r2SCAN+rVV10 run on monoclinic Ga3AsSe3 [No. 8], T/K = 300 finished: wavenumber below which vibrational modes carry 50% of the heat current = 48 cm⁻¹, wavenumber below which vibrational modes carry 90% of the heat current = 94 cm⁻¹
r2SCAN run on tetragonal Zr2Pd2InBi [No. 122] finished: average phonon frequency of the Zr atoms = 159 cm⁻¹, average phonon frequency of the Pd atoms = 145 cm⁻¹, average phonon frequency of the In atoms = 133 cm⁻¹, average phonon frequency of the Bi atoms = 103 cm⁻¹
r2SCAN run on monazite-type bismuth phosphate [No. 14], T/K = 300 finished: a-axis lattice thermal conductivity of a single 100 nm grain = 1.6 W/(m K), intragranular κ_lat along the b axis (grain size 100 nm) = 1.2 W/(m K), grain-interior phonon thermal conductivity parallel to c at 100 nm grain size = 1.5 W/(m K)
r2SCAN run on β-zirconium molybdate finished: static relative permittivity = 13.6